DFT results

Within r2SCAN+U shifted to the HSE06 gap, Ca$_{3}$Cr$_{2}$O$_{7}$ in Cmc2$_{1}$, orthorhombic is found to have a calculated onset energy in excess of the band gap E$_{g}$ of 0.05 eV, a photon energy at which the direct absorption coefficient reaches 10 μm⁻¹ of 2.72 eV, an optical absorption coefficient for vertical transitions at a wavelength of 589 nm of 0.00 per μm and a theoretical maximum power conversion efficiency of a 0.5 μm thick solar cell from direct absorption of 11.9 %. Within r2SCAN shifted to the HSE06 gap, GdP$_{5}$ in P2$_{1}$/m, monoclinic is found to have a calculated onset energy in excess of the band gap E$_{g}$ of 0.74 eV, a photon energy at which the direct absorption coefficient reaches 10 μm⁻¹ of 2.23 eV, an optical absorption coefficient for vertical transitions at a wavelength of 589 nm of 8.2 per μm and a theoretical maximum power conversion efficiency of a 0.5 μm thick solar cell from direct absorption of 10.6 %. Cs2NaGdSb2 in Ibam was studied in r2SCAN+rVV10 shifted to the HSE06 gap, where its calculated onset energy in excess of the band gap E$_{g}$ equals 0.37 eV, its photon energy at which the direct absorption coefficient reaches 10 μm⁻¹ equals 2.21 eV, its optical absorption coefficient for vertical transitions at a wavelength of 589 nm equals 1.6 per μm and its theoretical maximum power conversion efficiency of a 0.5 μm thick solar cell from direct absorption equals 19.8 %. KAlBr$_{6}$ in P1, triclinic was studied in r2SCAN+rVV10 shifted to the HSE06 gap, where its calculated onset energy in excess of the band gap E$_{g}$ equals 0.09 eV, its photon energy at which the direct absorption coefficient reaches 10 μm⁻¹ equals 3.53 eV, its optical absorption coefficient for vertical transitions at a wavelength of 589 nm equals 0.00 per μm and its theoretical maximum power conversion efficiency of a 0.5 μm thick solar cell from direct absorption equals 1.5 %. Within r2SCAN shifted to the HSE06 gap, Zn$_{2}$SnGeN$_{4}$ in I-4, tetragonal is found to have a calculated onset energy in excess of the band gap E$_{g}$ of 0.01 eV, a photon energy at which the direct absorption coefficient reaches 10 μm⁻¹ of 3.06 eV, an optical absorption coefficient for vertical transitions at a wavelength of 589 nm of 2.8 per μm and a theoretical maximum power conversion efficiency of a 0.5 μm thick solar cell from direct absorption of 21.6 %. TlCuZrSeS$_{2}$ in Cmcm, orthorhombic was studied in r2SCAN shifted to the HSE06 gap, where its calculated onset energy in excess of the band gap E$_{g}$ equals 0.19 eV, its photon energy at which the direct absorption coefficient reaches 10 μm⁻¹ equals 2.50 eV, its optical absorption coefficient for vertical transitions at a wavelength of 589 nm equals 6.7 per μm and its theoretical maximum power conversion efficiency of a 0.5 μm thick solar cell from direct absorption equals 26.8 %. MgNi$_{2}$O$_{4}$ in Cm, monoclinic was studied in r2SCAN+U shifted to the HSE06 gap, where its calculated onset energy in excess of the band gap E$_{g}$ equals 0.38 eV, its photon energy at which the direct absorption coefficient reaches 10 μm⁻¹ equals 2.00 eV, its optical absorption coefficient for vertical transitions at a wavelength of 589 nm equals 13 per μm and its theoretical maximum power conversion efficiency of a 0.5 μm thick solar cell from direct absorption equals 20.6 %. Cs$_{3}$Sn$_{2}$I$_{2}$Br$_{5}$ in I4/mmm, tetragonal was studied in r2SCAN+rVV10 shifted to the HSE06 gap, where its calculated onset energy in excess of the band gap E$_{g}$ equals 0.00 eV, its photon energy at which the direct absorption coefficient reaches 10 μm⁻¹ equals 2.07 eV, its optical absorption coefficient for vertical transitions at a wavelength of 589 nm equals 11 per μm and its theoretical maximum power conversion efficiency of a 0.5 μm thick solar cell from direct absorption equals 33.2 %. Rb$_{3}$PaSe$_{8}$ in I-42m, tetragonal was studied in r2SCAN+rVV10 shifted to the HSE06 gap, where its calculated onset energy in excess of the band gap E$_{g}$ equals 0.07 eV, its photon energy at which the direct absorption coefficient reaches 10 μm⁻¹ equals 2.42 eV, its optical absorption coefficient for vertical transitions at a wavelength of 589 nm equals 0.00 per μm and its theoretical maximum power conversion efficiency of a 0.5 μm thick solar cell from direct absorption equals 16.5 %. Within r2SCAN shifted to the HSE06 gap, SrLaAgS3 in Pnma is found to have a calculated onset energy in excess of the band gap E$_{g}$ of 0.22 eV, a photon energy at which the direct absorption coefficient reaches 10 μm⁻¹ of 3.44 eV, an optical absorption coefficient for vertical transitions at a wavelength of 589 nm of 0.00 per μm and a theoretical maximum power conversion efficiency of a 0.5 μm thick solar cell from direct absorption of 7.3 %. Within r2SCAN+U shifted to the HSE06 gap, LuWO$_{4}$ in P2/c, monoclinic is found to have a calculated onset energy in excess of the band gap E$_{g}$ of 0.38 eV, a photon energy at which the direct absorption coefficient reaches 10 μm⁻¹ of 4.44 eV, an optical absorption coefficient for vertical transitions at a wavelength of 589 nm of 1.6 per μm and a theoretical maximum power conversion efficiency of a 0.5 μm thick solar cell from direct absorption of 16.6 %. Within r2SCAN shifted to the HSE06 gap, Ru$_{3}$Al$_{2}$Si$_{3}$ in P-1, triclinic is found to have a calculated onset energy in excess of the band gap E$_{g}$ of 0.02 eV, a photon energy at which the direct absorption coefficient reaches 10 μm⁻¹ of 1.31 eV, an optical absorption coefficient for vertical transitions at a wavelength of 589 nm of 34 per μm and a theoretical maximum power conversion efficiency of a 0.5 μm thick solar cell from direct absorption of 18.3 %.